Calculated properties

Q: What does r2SCAN and r2SCAN+rVV10 give for spinel Y2MgSe4?
A: The electronic dielectric constant is 5.60, the vibrational part of the static dielectric constant is 6.53, the optical index n is 2.37, the double refraction is 0.000, the sub-gap reflectivity R is 0.165 and the α_el is 28.1 Å³ per formula unit.

Task: estimate the DFT-HSE06 result for LaAu3Sc4O12 (Im-3, cubic).
Answer: electronic dielectric constant 5.15, optical index n 2.27, double refraction 0.000, sub-gap reflectivity R 0.151 and α_el 33.5 Å³ per formula unit

Q: What does r2SCAN+U and HSE06 give for Pr2NiO4 (P42/ncm)?
A: The electronic dielectric constant is 4.56, the vibrational part of the static dielectric constant is 14.4, the optical index n is 2.14, the double refraction is 0.077, the sub-gap reflectivity R is 0.131 and the α_el is 12.1 Å³ per formula unit.

Q: What does DFT-HSE06 give for Al4V2O9 (P-3c1, trigonal)?
A: The electronic dielectric constant is 3.73, the optical index n is 1.93, the double refraction is 0.047, the sub-gap reflectivity R is 0.101 and the α_el is 15.5 Å³ per formula unit.